Simulation summary

We ran PBEsol on BN [F-43m] and found that its unit cell volume is 46.96 Å³ and its number of formula units Z is 4.
When GdNiSb2 [P4/nmm] is calculated with PET-OMat-S (machine-learned potential), the unit cell volume (Z = 2) is 182.4 Å³.
When K2TcCl6 [Fm-3m] is calculated with r²SCAN+rVV10, the unit cell volume is 915.8 Å³ and the number of atoms in the cell is 36.
When GeS2 [Pca21] is calculated with r²SCAN+rVV10, the unit cell volume (Z = 4) is 279.6 Å³.
When In2Al2P3As [P3m1] is calculated with PBEsol, the unit cell volume is 187.2 Å³ and the number of formula units Z is 1.
We ran optB88-vdW on SrCd2F6 [P-31m] and found that its unit cell volume is 151.5 Å³ and its number of formula units Z is 1.
We ran r2SCAN on Ca2ZnSn [Fm-3m] and found that its unit cell volume is 424.6 Å³, its number of formula units Z is 4 and its volume per atom is 26.54 Å³.
When LaScPS [R3m] is calculated with rMS-RPBEl, the unit cell volume (hexagonal axes, Z = 3) is 269.6 Å³.
We ran r2SCAN on Pd2AgCu3 [P4/mmm] and found that its unit cell volume (Z = 1) is 81.45 Å³.
We ran r2SCAN on KScSnO4 [Pm] and found that its unit cell volume (7 atoms) is 110.3 Å³ and its volume per atom is 15.76 Å³.
We ran r2SCAN on KCsO [P4/nmm] and found that its unit cell volume is 167.0 Å³ and its number of atoms in the cell is 6.
We ran r2SCAN on ZrTi3Co2Ge2 [Pm] and found that its unit cell volume (8 atoms) is 124.0 Å³.
When LaRu2Si2 [I4/mmm] is calculated with LDA, the unit cell volume is 170.7 Å³, the number of atoms in the cell is 10 and the volume per atom is 17.07 Å³.
When Y2Mo3O12 [R-3c] is calculated with r2SCAN, the unit cell volume (hexagonal axes) is 2218 Å³ and the number of formula units Z is 6.
When Co2WAl [Fm-3m] is calculated with r2SCAN, the unit cell volume is 201.4 Å³ and the number of atoms in the cell is 16.
We ran PBE on ZnSiN2 [P3m1] and found that its unit cell volume is 43.15 Å³ and its number of atoms in the cell is 4.
We ran PBE+D3(BJ) on InGaO3 [R-3] and found that its unit cell volume (hexagonal axes, Z = 6) is 346.6 Å³.
We ran PBE on WMoO6 [P4/mmm] and found that its unit cell volume is 112.1 Å³ and its number of formula units Z is 1.
When rock salt NiO is calculated with PBEsol, the unit cell volume is 69.44 Å³ and the number of atoms in the cell is 8.
We ran PBEsol on La2PtN2 [Fmmm] and found that its unit cell volume is 346.3 Å³ and its number of atoms in the cell is 20.
We ran rVV10 on Cu2C4N2H4IBr [P1] and found that its unit cell volume (Z = 1) is 202.0 Å³ and its volume per atom is 14.43 Å³.
When Ca2YP [Immm] is calculated with r2SCAN, the unit cell volume is 271.0 Å³ and the number of atoms in the cell is 8.
We ran SevenNet-l3i5 (machine-learned potential) on Au2AlBO4 [I-4] and found that its unit cell volume (16 atoms) is 182.8 Å³.
We ran PBEsol on Tl3BiS4 [I4/mmm] and found that its unit cell volume is 391.8 Å³ and its number of atoms in the cell is 16.